DFT results

According to vdW-DF-cx, tetragonal BiOBr (P4/nmm) has a unit cell volume of 122.7 Å³ and a number of atoms in the cell of 6.
According to MACE-MPA-0 (machine-learned potential), monoclinic TiO has a cell volume V (Z = 10) of 217.0 Å³.
At the DFT-r2SCAN level, cubic Tl3Au (Pm-3n, no. 223) shows a cell volume (Z = 2) of 215.4 Å³.
According to DFT-PBEsol, trigonal La3SbBi2 (P-3m1, no. 164) has a unit cell volume (Z = 1) of 207.8 Å³ and a volume per atom of 34.63 Å³.
According to DFT-r2SCAN, tetragonal Zn2KRb2F7 (I4/mmm, no. 139) has a unit cell volume of 364.3 Å³ and a number of atoms in the cell of 24.
According to DFT-r2SCAN, Hg2MgO3 (Cmc21) has a volume of the conventional unit cell of 372.4 Å³ and a number of formula units Z of 4.
According to HISS, V3IrGeSi3 (R3) has a unit cell volume (hexagonal axes, 24 atoms) of 313.6 Å³ and a volume per atom of 13.07 Å³.
According to r2SCAN+rVV10, trigonal ZrLiSe2 (P-3m1, no. 164) has a unit cell volume of 79.64 Å³ and a number of atoms in the cell of 4.
According to CHGNet 0.3.0 (machine-learned potential), rhombohedral MoTiLi2O6 (R3, no. 146) has a volume of the unit cell (hexagonal axes, Z = 3) of 329.3 Å³.
At the PET-OMat-S (machine-learned potential) level, tetragonal MnRbTe2 (I-4m2, no. 119) shows a unit cell volume of 282.3 Å³, a number of atoms in the cell of 8 and a volume per atom of 35.28 Å³.
At the DFT-r2SCAN level, monoclinic InCd3KO5 (P2/m, no. 10) shows a cell volume V (20 atoms) of 273.8 Å³.
At the DFT-r2SCAN level, cubic HfCa6O8 (Fm-3m, no. 225) shows a cell volume V of 870.3 Å³ and a number of formula units Z of 4.
According to r2SCAN+rVV10, C18H16 (C2/c) has a cell volume of 1155 Å³ and a number of formula units Z of 4.
At the CHGNet 0.3.0 (machine-learned potential) level, monoclinic WCoPb2O6 (C2/m, no. 12) shows a unit cell volume of 265.7 Å³ and a number of formula units Z of 2.
According to rVV10, TaMnS4 (P2/m) has a unit cell volume (6 atoms) of 116.6 Å³.
At the SevenNet-l3i5 (machine-learned potential) level, Al2Mo (P-3m1) shows a cell volume (Z = 1) of 45.68 Å³.
At the rev-vdW-DF2 level, trigonal ordered HfS1.5Te0.5 (P3m1, no. 156) shows a unit cell volume (6 atoms) of 144.8 Å³.
According to CHGNet 0.3.0 (machine-learned potential), hexagonal MoTiN2 (P-6m2, no. 187) has a cell volume V (4 atoms) of 39.88 Å³.
According to DFT-PBEsol, rhombohedral KO3I has a volume of the conventional unit cell (hexagonal axes, Z = 3) of 255.3 Å³ and a volume per atom of 17.02 Å³.
At the SCAN level, WNbGe2Si2 (P4mm) shows a cell volume V (6 atoms) of 88.19 Å³ and a volume per atom of 14.70 Å³.
According to r2SCAN+rVV10, Ba3Al2P4 (C2/c) has a unit-cell volume (Z = 4) of 993.6 Å³ and a volume per atom of 27.60 Å³.
At the MACE-MPA-0 (machine-learned potential) level, tetragonal Al2Ti (I41/amd, no. 141) shows a volume of the unit cell of 378.3 Å³ and a number of formula units Z of 8.
At the BLYP level, tetragonal W4Al (I4/m, no. 87) shows a conventional cell volume of 165.4 Å³ and a number of atoms in the cell of 10.
At the DFT-r2SCAN level, orthorhombic AlKH4 (Cmcm, no. 63) shows a volume of the conventional unit cell of 421.9 Å³, a number of atoms in the cell of 24 and a volume per atom of 17.58 Å³.